At the r2SCAN level, Ga3NiCaGe (space group I4mm) shows a Ni–Ge nearest-neighbor distance of 2.29 Å, a Ni–Ga nearest-neighbor distance of 2.34 Å and a Ca–Ge nearest-neighbor distance of 2.96 Å.
According to r2SCAN, BaTeO4 (space group Pbcn) has a Te–O nearest-neighbor distance of 1.85 Å and a Ba–O nearest-neighbor distance of 2.66 Å.